According to r2SCAN+rVV10, W2SeS3 [Pm] has a Cv (T = 50 K) of 22.2 J/(mol K), a Cv (T = 100 K) of 60.6 J/(mol K), a Cv (T = 200 K) of 110.4 J/(mol K), a Cv (T = 298 K) of 129.0 J/(mol K), a Cv (T = 600 K) of 144.0 J/(mol K) and a Cv (T = 1000 K) of 147.6 J/(mol K).
According to r²SCAN, La2Sc2Ge2O [I4/mmm] has an E_hull of 0.0 meV/atom, a cohesive energy (E_coh) of 5.46 eV per atom, a DOS at E_F of 0.40 per eV per atom, an unrenormalised electronic heat capacity coefficient of 6.65 mJ/(mol K²) and a crystal density of 5.73 g/cm3.
At the r2SCAN+U level, Cs2Pu2F7 [Cmmm] shows an E_hull of 62 meV/atom, a DOS at E_F of 0.63 per eV per atom, an unrenormalised electronic heat capacity coefficient of 16.3 mJ/(mol K²), a crystal density of 6.22 g/cm3 and a N(E_F) including spin-orbit coupling of 0.69 per eV per atom.
According to r²SCAN, WRh5Pt2 [I4/mmm] has an E_hull of 0.0 meV/atom, a cohesive energy (E_coh) of 6.03 eV per atom, a DOS at E_F of 0.63 per eV per atom, an unrenormalised electronic heat capacity coefficient of 11.92 mJ/(mol K²), a crystal density of 15.79 g/cm3 and a spin-orbit-corrected formation energy per atom of -0.206 eV per atom.
At the r²SCAN level, RaSrPdO2F2 [I4mm] shows an E_hull of 88 meV/atom, a cohesive energy (E_coh) of 4.85 eV per atom, a DOS at E_F of 0.26 per eV per atom, an unrenormalised electronic heat capacity coefficient of 4.20 mJ/(mol K²), a crystal density of 6.96 g/cm3 and a spin-orbit-corrected formation energy per atom of -2.740 eV per atom.
According to PBEsol+DMFT, Hf2Co [I4/mcm] has an electronic specific-heat coefficient γ of 8.478 mJ/(mol K²).
According to r²SCAN, Zr4NiCu [Cmmm] has an E_hull of 37 meV/atom, a cohesive energy (E_coh) of 5.40 eV per atom, a DOS at E_F of 0.56 per eV per atom, an unrenormalised electronic heat capacity coefficient of 7.92 mJ/(mol K²) and a crystal density of 7.13 g/cm3.
At the PBEsol+DMFT level, CaNbB4 [P6/mmm] shows an electronic specific-heat coefficient γ of 4.836 mJ/(mol K²).
According to r²SCAN, Ta4CrFe3 [P4/mmm] has an E_hull of 51 meV/atom, a cohesive energy (E_coh) of 6.19 eV per atom, a DOS at E_F of 0.58 per eV per atom, an unrenormalised electronic heat capacity coefficient of 10.96 mJ/(mol K²), a crystal density of 13.58 g/cm3 and a spin-orbit-corrected formation energy per atom of -0.036 eV per atom.
According to r²SCAN, Ba3Pt8Sn [R3m] has an E_hull of 77 meV/atom, a cohesive energy (E_coh) of 5.26 eV per atom, a DOS at E_F of 0.50 per eV per atom, an unrenormalised electronic heat capacity coefficient of 14.2 mJ/(mol K²), a crystal density of 13.95 g/cm3 and a spin-orbit-corrected formation energy per atom of -0.649 eV per atom.
At the PBEsol+DMFT level, CrNi4 [I4/m] shows an electronic specific-heat coefficient γ of 26.595 mJ/(mol K²).
At the r²SCAN level, La3CoAlS7 [P6_3] shows a mean atomic volume V_at (T = 300 K) of 23.03 A^3/atom, a crystal density (300 K) of 4.37 g/cm3, a static-lattice bulk modulus of 58 GPa, a bulk modulus K at T = 0 K of 57 GPa, a bulk modulus K at T = 300 K of 55 GPa and a C_p(300 K) of 276 J/(mol K).
According to r2SCAN+U, Ga2AlCrO6 [R3] has a S_vib at 50 K of 3 J/(mol K), a S_vib at 100 K of 21 J/(mol K), a S_vib at 200 K of 80 J/(mol K), a S_vib at 298 K of 141 J/(mol K), a S_vib at 600 K of 284 J/(mol K) and a S_vib at 1000 K of 404 J/(mol K).
At the r²SCAN level, Cs2Au3Tl [Pmma] shows an E_hull of 0.0 meV/atom, a cohesive energy (E_coh) of 2.62 eV per atom, a DOS at E_F of 0.06 per eV per atom, an unrenormalised electronic heat capacity coefficient of 0.90 mJ/(mol K²), a crystal density of 9.26 g/cm3 and a spin-orbit-corrected formation energy per atom of -0.326 eV per atom.
According to r²SCAN, CrCo2Ni [R-3m] has an E_hull of 131 meV/atom, a cohesive energy (E_coh) of 4.28 eV per atom, a DOS at E_F of 0.85 per eV per atom, an unrenormalised electronic heat capacity coefficient of 8.04 mJ/(mol K²) and a crystal density of 8.56 g/cm3.
According to PBEsol+DMFT, LiNi2 [Pnma] (using the MgNi2 cell parameters) has an electronic specific-heat coefficient γ of 49.80 mJ/(mol K²).